We ran mBEEF on dihafnium sulfide [P6_3/mmc, hexagonal] and found that its unit cell volume is 113.5 Å³ and its number of atoms in the cell is 6.

When ScGeO2N [R3m, rhombohedral] is calculated with r2SCAN+rVV10, the unit cell volume (hexagonal axes) is 162.2 Å³, the number of atoms in the cell is 15 and the volume per atom is 10.81 Å³.

When TaW2N3 [P31m, trigonal] is calculated with r2SCAN+SOC, the unit cell volume (Z = 2) is 145.7 Å³.

When YUPd6 [P4/mmm, tetragonal] is calculated with DFT-r2SCAN, the unit cell volume is 138.8 Å³ and the number of atoms in the cell is 8.

We ran r2SCAN+rVV10 on calcite-type iron borate and found that its unit cell volume (hexagonal axes) is 266.1 Å³, its number of formula units Z is 6 and its volume per atom is 8.870 Å³.

When cesium niobate [R3m, rhombohedral] is calculated with DFT-PBEsol, the unit cell volume (hexagonal axes) is 222.0 Å³ and the number of atoms in the cell is 15.

We ran r2SCAN+rVV10 on LiYUSe4 [Imma] and found that its unit cell volume (28 atoms) is 791.6 Å³.

We ran DFT-r2SCAN on HfZr2PtAu2Al3 [Amm2, orthorhombic] and found that its unit cell volume is 325.1 Å³, its number of atoms in the cell is 18 and its volume per atom is 18.06 Å³.

When Ti4N3 [R-3m, rhombohedral] is calculated with SOGGA, the unit cell volume (hexagonal axes) is 218.5 Å³ and the number of formula units Z is 3.

When Na3YI6 [C2, monoclinic] is calculated with r2SCAN+rVV10, the unit cell volume (Z = 2) is 748.4 Å³ and the volume per atom is 37.42 Å³.

When hafnium oxide [P4_2/nmc, tetragonal] is calculated with SevenNet-0 (machine-learned potential), the unit cell volume (Z = 2) is 67.68 Å³ and the volume per atom is 11.28 Å³.

We ran SCAN+rVV10 on Ti4Mo [R-3m, rhombohedral] and found that its unit cell volume (hexagonal axes, Z = 3) is 247.5 Å³.

We ran DFT-PBEsol on RhNiCu2 [Pmm2] and found that its unit cell volume is 47.04 Å³ and its number of formula units Z is 1.

We ran MACE-MPA-0 (machine-learned potential) on Hf3ZrO8 [P4/mmm, tetragonal] and found that its unit cell volume is 132.2 Å³, its number of formula units Z is 1 and its volume per atom is 11.02 Å³.

We ran vdW-DF3-opt1 on W2Mo5 [I4/mmm, tetragonal] and found that its unit cell volume is 218.1 Å³ and its number of atoms in the cell is 14.

We ran DFT-PBEsol on K2La2SSe3 [P3m1] and found that its unit cell volume is 244.6 Å³ and its number of formula units Z is 1.

When S12A7 [P1, triclinic] is calculated with DFT-r2SCAN, the unit cell volume (59 atoms) is 940.5 Å³.

When Ca2Bi2Se5 [P-3m1, trigonal] is calculated with DFT-HSE06, the unit cell volume is 262.7 Å³ and the number of formula units Z is 1.

When C3H12N12O3 [P-1] is calculated with r2SCAN+rVV10, the unit cell volume is 512.4 Å³, the number of formula units Z is 2 and the volume per atom is 8.540 Å³.

When TbZnSn [P6_3/mmc, hexagonal] is calculated with DFT-r2SCAN, the unit cell volume is 277.3 Å³ and the number of atoms in the cell is 12.

We ran PET-OMat-S (machine-learned potential) on silver indium selenide [Pmn2_1, orthorhombic] and found that its unit cell volume is 234.7 Å³ and its number of formula units Z is 2.

When GaMgInO4 [R3m, rhombohedral] is calculated with DFT-r2SCAN, the unit cell volume (hexagonal axes, Z = 3) is 243.7 Å³.

When Fr2KCl3 [P-3m1] is calculated with DFT-HSE06, the unit cell volume is 492.9 Å³ and the number of atoms in the cell is 12.

When LaIn3 [Pm-3m, cubic] is calculated with DFT-r2SCAN, the unit cell volume (4 atoms) is 108.0 Å³ and the volume per atom is 27.00 Å³.

When V5CuSi2 [P-4m2, tetragonal] is calculated with DFT-r2SCAN, the unit cell volume (Z = 1) is 101.4 Å³ and the volume per atom is 12.67 Å³.

When RuPdP [P4/nmm, tetragonal] is calculated with DFT-PBEsol, the unit cell volume (Z = 2) is 85.81 Å³.

We ran GFN1-xTB (tight binding) on WMo3S8 [Pmm2, orthorhombic] (remark: doubtful: it relaxed to a cell whose proportions differ from the given one's by over 8%) and found that its unit cell volume is 210.9 Å³ and its number of formula units Z is 1.

When VWO5 [Amm2] is calculated with DFT-PBEsol, the unit cell volume (Z = 2) is 173.1 Å³.

We ran TPSS on AlB4N5 [I-4, tetragonal] and found that its unit cell volume is 135.4 Å³ and its number of formula units Z is 2.

We ran DFT-HSE06 on ZnTiNb2O8 [P2, monoclinic] and found that its unit cell volume (Z = 1) is 132.0 Å³.

We ran vdW-DF3-opt2 on ScPd2Cu [I4/mmm, tetragonal] and found that its unit cell volume is 120.7 Å³ and its number of formula units Z is 2.

When LiNbRhIn [F-43m, cubic] is calculated with DFT-r2SCAN, the unit cell volume is 251.8 Å³, the number of formula units Z is 4 and the volume per atom is 15.74 Å³.